Ni4TaV (Pmmn, orthorhombic); vdW-DF-cx; average DOS within approximately ±0.4 eV of the Fermi level: 0.647 states/eV per atom